First-principles data

When Ag2MoI4O14 (space group C2/c, #15) is calculated with r2SCAN meta-GGA, the unit-cell volume (Z = 4) is 1240 Å³.
When CsTlBr3 (space group Fm-3m, #225) is calculated with r2SCAN+rVV10, the unit-cell volume is 1542 Å³ and the number of formula units Z is 8.
We ran r2SCAN meta-GGA on BaLaPd2 (space group P21/m, #11) and found that its unit-cell volume (Z = 2) is 225.6 Å³.
When Sc2LaAlO6 (space group R3, #146) is calculated with RPBE, the unit-cell volume (hexagonal axes) is 377.1 Å³ and the number of atoms in the cell is 30.
When Ti5Nb4 (space group Fmmm, #69) is calculated with HSE06 hybrid DFT, the unit-cell volume is 626.3 Å³, the number of formula units Z is 4 and the volume per atom is 17.40 Å³.
When LiGaGe-type lithium zinc antimonide is calculated with r2SCAN meta-GGA, the unit-cell volume is 121.3 Å³, the number of atoms in the cell is 6 and the volume per atom is 20.22 Å³.
When Ga4P2AsSb (space group R3m, #160) is calculated with GFN1-xTB (tight binding), the unit-cell volume (hexagonal axes) is 584.6 Å³ and the number of atoms in the cell is 24.
We ran r2SCAN meta-GGA on ZrMo5Ge2 (space group P-4m2, #115) and found that its unit-cell volume is 125.7 Å³, its number of atoms in the cell is 8 and its volume per atom is 15.72 Å³.
We ran PET-OMat-S (machine-learned potential) on HfCo2Ga (space group Fm-3m, #225) and found that its unit-cell volume (16 atoms) is 218.2 Å³.
When AlB3N4 (space group Pmm2, #25) is calculated with GFN1-xTB (tight binding) (remark: doubtful: it relaxed to a cell whose proportions differ from the given one's by over 8%), the unit-cell volume (8 atoms) is 92.91 Å³.
When MgCoNi2B (space group P4/mmm) is calculated with DFT (PBEsol), the unit-cell volume (Z = 1) is 54.89 Å³ and the volume per atom is 10.98 Å³.
When HgGa2SiSb4 (space group I-42m, #121) is calculated with r2SCAN meta-GGA, the unit-cell volume (16 atoms) is 473.0 Å³ and the volume per atom is 29.56 Å³.
When Cd4Mg3ZnTe8 (space group I-4m2, #119) is calculated with RPBE, the unit-cell volume (32 atoms) is 1168 Å³ and the volume per atom is 36.49 Å³.
We ran OFR2 on InGa2Sn (space group P4/mmm, #123) and found that its unit-cell volume is 88.04 Å³ and its number of atoms in the cell is 4.
When Au2CaGeSe2Te2 (space group C2, #5) is calculated with rev-vdW-DF2 (remark: doubtful: it relaxed to a cell whose proportions differ from the given one's by over 8%), the unit-cell volume (Z = 2) is 463.8 Å³ and the volume per atom is 28.98 Å³.
We ran OFR2 on CoMoIrRh (space group Pmmm, #47) and found that its unit-cell volume is 52.84 Å³, its number of formula units Z is 1 and its volume per atom is 13.21 Å³.
We ran r2SCAN meta-GGA on TaP4 (space group P4/mmm, #123) and found that its unit-cell volume is 83.28 Å³ and its number of atoms in the cell is 5.
We ran PET-MAD-S 1.6 (machine-learned potential) on ZrVSb (space group I4/mmm) and found that its unit-cell volume is 233.9 Å³ and its number of atoms in the cell is 12.
We ran DFT (PBEsol) on Pt6NiZn2 (space group Fmmm) and found that its unit-cell volume (36 atoms) is 505.2 Å³ and its volume per atom is 14.03 Å³.
When sodium phosphide (space group Fm-3m, #225) is calculated with r2SCAN+rVV10, the unit-cell volume is 327.4 Å³ and the number of atoms in the cell is 16.
We ran DFT (PBEsol) on Rb2Si2Se5 (space group C2/c, #15) and found that its unit-cell volume is 2329 Å³ and its number of formula units Z is 8.
We ran r2SCAN+rVV10 on AgCd2InSe4 (space group I-42m, #121) and found that its unit-cell volume is 448.0 Å³ and its number of formula units Z is 2.
We ran AM05 on GaInO3 (space group Cm) (remark: doubtful: this method may have relaxed the cell to another structure than the given one) and found that its unit-cell volume (20 atoms) is 241.3 Å³.
We ran r2SCAN meta-GGA on CuInSnGeAs4 (space group I-4, #82) and found that its unit-cell volume (Z = 2) is 397.8 Å³.
When Ca3LaNi2Co2N4 (space group Cmm2, #35) is calculated with DFT (PBEsol), the unit-cell volume is 352.8 Å³ and the number of formula units Z is 2.
When MgZnAl (space group F-43m, #216) is calculated with PET-OMAD-S (machine-learned potential), the unit-cell volume is 228.5 Å³, the number of formula units Z is 4 and the volume per atom is 19.04 Å³.
When AgS (space group P63/mmc, #194) is calculated with r2SCAN meta-GGA, the unit-cell volume is 265.4 Å³, the number of formula units Z is 6 and the volume per atom is 22.12 Å³.
When As2OS2 (space group P1, #1) is calculated with PBEsol+D3(BJ) (remark: doubtful: it relaxed to a cell whose proportions differ from the given one's by over 8%), the unit-cell volume is 172.2 Å³ and the number of formula units Z is 2.
We ran DFT (PBEsol) on CuSi2P3 (space group Cm) and found that its unit-cell volume (12 atoms) is 212.1 Å³.
We ran rev-vdW-DF2 on SnSiC2 (space group P-6m2) and found that its unit-cell volume is 70.85 Å³, its number of formula units Z is 1 and its volume per atom is 17.71 Å³.
When CaCuAl4Ge2 (space group R-3m, #166) is calculated with PET-OMat-S (machine-learned potential), the unit-cell volume (hexagonal axes) is 470.9 Å³ and the number of atoms in the cell is 24.
We ran r2SCAN meta-GGA on rock-salt titanium nitride (space group Fm-3m, #225) and found that its unit-cell volume (Z = 4) is 76.20 Å³ and its volume per atom is 9.525 Å³.